DFT results

## ScHfGe<sub>2</sub> (No. 38)
r2SCAN meta-GGA results
ρ × λ (worst axis): 37.1 ×10⁻¹⁶ Ω m²

## Y<sub>4</sub>Ta<sub>2</sub>Ge<sub>3</sub>C<sub>3</sub> (No. 15)
r2SCAN meta-GGA results
ρ × λ (worst axis): 101 ×10⁻¹⁶ Ω m²

## USiAsO (No. 59)
r2SCAN meta-GGA results
ρ × λ (worst axis): 983 ×10⁻¹⁶ Ω m²

## Ca<sub>2</sub>Pd<sub>3</sub>Bi (No. 166)
r2SCAN meta-GGA results
ρ × λ (worst axis): 22.4 ×10⁻¹⁶ Ω m²

## Ba<sub>2</sub>Pt<sub>6</sub>ZnP (No. 166)
r2SCAN meta-GGA results
ρ × λ (worst axis): 66.8 ×10⁻¹⁶ Ω m²

## NbCrB<sub>4</sub> (No. 71)
r2SCAN meta-GGA results
ρ × λ (worst axis): 22.2 ×10⁻¹⁶ Ω m²

## Mg<sub>4</sub>AgIn<sub>7</sub> (No. 12)
r2SCAN meta-GGA results
ρ × λ (worst axis): 13.2 ×10⁻¹⁶ Ω m²

## hcp Rh (P63/mmc)
r2SCAN meta-GGA results
ρ × λ (worst axis): 4.44 ×10⁻¹⁶ Ω m²

## TbMn2 (Cmcm)
r2SCAN meta-GGA results
ρ × λ (worst axis): 31.3 ×10⁻¹⁶ Ω m²
spin polarization P of the electric current: 30 %

## Nb2Fe3Ir (P63/mmc)
r2SCAN meta-GGA results
ρ × λ (worst axis): 21.2 ×10⁻¹⁶ Ω m²

## Ag<sub>3</sub>HgCl<sub>6</sub> (No. 14)
r2SCAN+rVV10 results
ρ × λ (worst axis): 404 ×10⁻¹⁶ Ω m²

## CuSb<sub>2</sub> (No. 164)
r2SCAN+rVV10 results
ρ × λ (worst axis): 11.0 ×10⁻¹⁶ Ω m²